Computed values

r²SCAN+rVV10 predicts that TlPbPS4 (P21/m) has an electrons per atom (filled shells, Tl 6s) of 1.9, a band centre from the valence band top (filled shells, Tl 6s) of -3.70 eV, an electrons per atom (filled shells, Tl 6p) of 0.9, an electrons per atom (filled shells, Pb 6s) of 2.0, a band centre from the valence band top (filled shells, Pb 6s) of -6.56 eV and an electrons per atom (filled shells, Pb 6p) of 1.4.